Crystal	Space group	System	Method	Remark	Result	measured
CdV2O2F8	P-1	-	r2SCAN+rVV10	-	energy above hull 0.0 meV/atom; cohesive energy 4.68 eV/atom; density 4.06 g/cm³	-
copper aluminum telluride	I-42d	+1.6% uniaxial deformation along [100]	WC	-	theoretical band gap 1.04 eV	unstrained CuAlTe2 (I-42d): band gap 2.06 eV (approximate)
TiTaCo2Si2	Amm2	-2.4% (010) biaxial strain	r²SCAN	-	lowest optical phonon at the zone centre (negative if imaginary) 100.6 cm⁻¹	-
MgZnSe2	P-4m2	neutral Se vacancy defect, Se-rich	r2SCAN+rVV10	-	formation energy 4.06 eV	-
Ruddlesden-Popper Sr2ZrO4	-	-	r²SCAN	-	energy above hull 34 meV/atom; cohesive energy 6.33 eV/atom; density 5.07 g/cm³	-
Li6Np2O7	P-1	-	r2SCAN shifted to the HSE06 gap	-	refractive index at 589 nm (at 25° from c) 1.77; refractive index at 589 nm (at 24° from a) 1.89; refractive index at 589 nm (at 9° from b) 1.94	-
P-6m2 WC(10-10) on P42/nmc ZrO2(001)	-	-	r2SCAN+rVV10	this method failed a lab check: work of separation	work of separation 1.16 J/m²	-
Ti3Pd5	P4/mmm	-1.6% biaxial strain in the (110) plane	PET-MAD-S 1.6 (machine-learned potential)	-	volume 15.1 Å³/atom	-
Ba2CuUO6	I4/m	-	r²SCAN	-	energy above hull 21 meV/atom; cohesive energy 5.88 eV/atom; density 7.51 g/cm³; formation energy with spin-orbit coupling -2.860 eV/atom	-
NaZnAs	P4/nmm	-	r²SCAN	-	rms displacement along one axis at 0 K (Na) 0.073 Å; rms displacement along one axis at 0 K (Zn) 0.049 Å; rms displacement along one axis at 0 K (As) 0.044 Å	-
BaSr2In2Sb4	C2/m	-	r2SCAN+rVV10	-	elastic constant (C44) 13.1 GPa; elastic constant (C55) 20.8 GPa; elastic constant (C66) 19.9 GPa; elastic constant (C15) 1.0 GPa; elastic constant (C25) -1.6 GPa; elastic constant (C35) 1.4 GPa	-
Y2PtSe4	P212121	-	r2SCAN+rVV10	-	volume 24.1 Å³/atom	-